First-principles data

PBE0-1/3 predicts that ordered CuIn0.75Ga0.25O2 (space group P-3m1) has a computed smallest direct gap of 4.399 eV.

r²SCAN+U predicts that a random alloy of NiMnxCu1−xF6 (x = 0.75) (space group R-3) has a mean sizes of spin moments in atomic spheres (Ni) of 1.81 μB, a mean sizes of spin moments in atomic spheres (Mn) of 2.55 μB and a mean sizes of spin moments in atomic spheres (Cu) of 1.09 μB.

r²SCAN+U gives Ni1 O4 Pt1 Tl1 (space group Imma) a site moments (Tl) of -0.05 μB, a site moments (Ni) of 1.68 μB and a site moments (Pt) of -0.07 μB.

optB86b-vdW gives La3 Lu1 S3 Se3 Y2 (space group Cm) a density of states within about 0.4 eV of the Fermi level of 0.484 states/eV per atom.

hybrid DFT (HSE06) predicts that Cr1 La2 Sc1 Se6 (space group P21/c) has a computed least direct gap of 1.21 eV.

DFT (r2SCAN) predicts that a neutral Sr vacancy defect in Sr1 Zn2 (space group Imma) (Sr-rich conditions) has a defect formation energy of 1.9 eV.

SevenNet-l3i5+D3(BJ) (machine-learned potential) predicts that Al4 As2 N1 Sb1 (space group I-4) has a lowest optical phonon at the zone centre (negative if imaginary) of 96.38 cm⁻¹.

DFT-PBEsol gives B1 InAs (P = 2 GPa) a density of states within about 0.2 eV of the Fermi level of 0.548 states/eV per atom and a mean Fermi velocity of 8.619 10⁵ m/s.

DFT (r2SCAN) gives Ca1 Ga2 O7 Sb2 (space group R32) a volume of 16 Å³ per atom.

revTPSS predicts that Ca1 H6 Pd1 (space group R-3m) has a mean electron mass of 0.35 electron masses.

r²SCAN+rVV10 predicts that the 193Ir Mössbauer spectrum of Cl6 Ir1 Rb2 Tl1 (space group Pmmn) has an isomer shift against Ir metal (Ir) of -2.01 mm/s.

DFT (r2SCAN) gives F6 Sn1 Ti1 (space group C2/m) an energy above hull of 45 meV/atom, a cohesive energy of 4.82 eV/atom, a density of 3.33 g/cm³ and a formation energy with spin-orbit coupling of -3.159 eV/atom.

r²SCAN+rVV10 gives Ac1 Cl4 Cu1 (space group I41/a) a field gradient Vzz (Cu) of 2.24 ×10²¹ V/m², a field gradient's asymmetry (Cu) of 0.00, a quadrupole coupling size (Cu) of 11.9 MHz, a highest NQR line (Cu) of 5.97 MHz, a field gradient Vzz (Ac) of -7.00 ×10²¹ V/m² and a field gradient's asymmetry (Ac) of 0.00.

r²SCAN+SOC predicts that Ba2MnTaS6 (space group Fm-3m) has an orbital moments (spins along c, Ta) of -0.016 μB, an orbital moments (spins along a, Mn) of 0.009 μB and an orbital moments (spins along a, Ta) of 0.000 μB.

DFT (r2SCAN) gives Ba1 Cu1 Ir3 Sc4 (space group P4/nmm) a volume of 21 Å³ per atom.

r²SCAN+rVV10 predicts that wurtzite InSb (remark: may be too low, without LO-TO splitting) has a highest phonon frequency of 183 cm-1.